## monoclinic Zr₃Pd₂Si₄ (C2/m)
DFT-r2SCAN results
theoretical band-gap energy: 0.0 eV

## monoclinic CsRbCdI₄ (P2₁/m)
r2SCAN+rVV10 results
formation energy: -1.3 eV per atom